Calculated properties

We ran r²SCAN on V12Rh3Si (Pmmm) and found that its worst-axis resistivity scaling figure of merit ρ_0 × λ is 39.7 ×10⁻¹⁶ Ω m².
We ran r²SCAN on ordered Hf2.5Zr0.5C2 (C2/m) and found that its worst-axis resistivity scaling figure of merit ρ_0 × λ is 36.4 ×10⁻¹⁶ Ω m².
When Y3Ni4In2 (C2/m) is calculated with r²SCAN, the worst-axis resistivity scaling figure of merit ρ_0 × λ is 28.7 ×10⁻¹⁶ Ω m².
When Sr2CrPt4Ga3 (P-4m2) is calculated with r²SCAN, the worst-axis resistivity scaling figure of merit ρ_0 × λ is 33.3 ×10⁻¹⁶ Ω m².